Calculated properties

InSbO$_4$ (I4$_1$md) was studied in optB86b-vdW, where its unit cell volume (24 atoms) equals 301.0 Å³ and its volume per atom equals 12.54 Å³.

Within r²SCAN, Ag$_2$CdGeS$_4$ (I-42m) is found to have a unit cell volume (16 atoms) of 368.2 Å³.

Within r2SCAN+U, beta-Li$_3$CrF$_6$ is found to have a unit cell volume of 1207 Å³ and a number of formula units Z of 12.

GeSiS$_4$ (P2$_1$/c) was studied in r2SCAN+rVV10, where its unit cell volume equals 580.8 Å³, its number of formula units Z equals 4 and its volume per atom equals 24.20 Å³.

Si2GeC (P-4m2) was studied in MS2, where its cell volume V equals 60.62 Å³ and its number of atoms in the cell equals 4.

Within r²SCAN, SrCu$_2$O$_2$ (I4$_1$/amd) is found to have a cell volume V (20 atoms) of 291.8 Å³ and a volume per atom of 14.59 Å³.

CuHg$_3$AlO$_5$ (Pc) was studied in r2SCAN+rVV10, where its volume of the unit cell equals 534.0 Å³ and its number of atoms in the cell equals 40.

Within GGA-PBEsol, lacunar spinel Mo$_4$GaS$_8$ (F-43m) is found to have a volume of the conventional unit cell of 902.9 Å³, a number of atoms in the cell of 52 and a volume per atom of 17.36 Å³.

Cs$_4$Sb$_2$Se$_5$ (Cm) was studied in r2SCAN+rVV10, where its unit cell volume equals 928.8 Å³, its number of formula units Z equals 2 and its volume per atom equals 42.22 Å³.

Within GGA-PBEsol, SrPbSn$_2$O$_6$ (I-42m) is found to have a unit cell volume (Z = 2) of 267.3 Å³.

ScTlGeF$_6$ (P312) was studied in r²SCAN, where its unit cell volume equals 167.2 Å³, its number of formula units Z equals 1 and its volume per atom equals 18.57 Å³.

Within r²SCAN, SrAg$_2$In (Pnma) is found to have a unit-cell volume (Z = 4) of 404.8 Å³.

PtAg (Pmmn) was studied in r²SCAN (remark: doubtful), where its volume of the unit cell equals 64.78 Å³ and its number of atoms in the cell equals 4.

Within r²SCAN, Fe$_6$InGaB (P-6) is found to have a volume of the conventional unit cell of 112.5 Å³ and a number of formula units Z of 1.

Within r2SCAN+rVV10, CsAg$_3$Te$_2$ (C2/m) is found to have a cell volume V (Z = 4) of 707.5 Å³ and a volume per atom of 29.48 Å³.

HfSn$_2$N$_4$ (P2$_1$/m) was studied in r²SCAN, where its unit-cell volume equals 230.0 Å³, its number of formula units Z equals 2 and its volume per atom equals 16.43 Å³.